Calculated properties

Q: What does r2SCAN+rVV10 give for WOCl4 [I4]?
A: The isochoric specific heat capacity (298 K) is 0.380 J g⁻¹ K⁻¹.

Q: What does r2SCAN+rVV10 give for Rh₃SbTe₅ [Cm]?
A: The cell volume per atom is 23.6 A^3/atom.

Task: estimate the r²SCAN result for Ag₂EuBaS₂F₂ [P4mm].
Answer: abs. cross section per particle volume (small sphere in water, 400–700 nm) 2.3 μm²/μm³ and abs. cross section per particle volume (small sphere in water, 700–1350 nm) 1.6 μm²/μm³

Task: estimate the r²SCAN result for In₂PtYb [Cmcm].
Answer: imaginary part of the dielectric constant due to interband transitions at 3 eV 14 and imaginary part of the dielectric constant due to interband transitions at 5 eV 5.0